When HfSi2N4 (Pm) is calculated with GFN1-xTB (tight binding), the unit cell volume (Z = 2) is 176.3 Å³ and the volume per atom is 12.59 Å³.

We ran MACE-MPA-0 (machine-learned potential) on TiWO5 (Pmn21) and found that its unit cell volume is 192.0 Å³ and its number of atoms in the cell is 14.

When barium selenide (R3m, rhombohedral) is calculated with r2SCAN+rVV10, the unit cell volume (hexagonal axes, Z = 6) is 432.2 Å³.

We ran r2SCAN+rVV10 on MgGa$_2$SnN$_4$ (magnesium gallium tin nitride) (I$\bar{4}$2m, tetragonal) and found that its unit cell volume (Z = 2) is 199.8 Å³.

We ran DFT (PBEsol) on platinum silicide (P2$_1$3, cubic) and found that its unit cell volume (8 atoms) is 118.2 Å³.

We ran DFT-LDA on Hf$_3$ZrO$_8$ (hafnium zirconium oxide) (P$\bar{4}$3m, cubic) and found that its unit cell volume is 126.4 Å³, its number of formula units Z is 1 and its volume per atom is 10.53 Å³.

We ran PET-OMat-S (machine-learned potential) on barium zincate (P4/nmm, tetragonal) and found that its unit cell volume (Z = 2) is 126.4 Å³.

When Ba$_2$SnS$_4$ (barium tin sulfide) (Ama2, orthorhombic) is calculated with PET-MAD-S 1.6 (machine-learned potential), the unit cell volume (Z = 4) is 861.8 Å³.

When Rb5InC2O6F2 (Pm) is calculated with DFT (PBEsol), the unit cell volume is 297.1 Å³ and the number of atoms in the cell is 16.

When Li$_2$AgAuO$_2$ (lithium silver gold oxide) (Fmmm, orthorhombic) is calculated with DFT (PBEsol), the unit cell volume is 628.9 Å³, the number of formula units Z is 8 and the volume per atom is 13.10 Å³.

When CdHg$_2$Zn$_3$Se$_6$ (cadmium mercury zinc selenide) (Cm, monoclinic) is calculated with Stillinger-Weber (force field), the unit cell volume (24 atoms) is 605.9 Å³.

When SnGe (tin germanide) (P6$_3$mc, hexagonal) is calculated with DFT-LDA, the unit cell volume is 113.0 Å³ and the number of formula units Z is 2.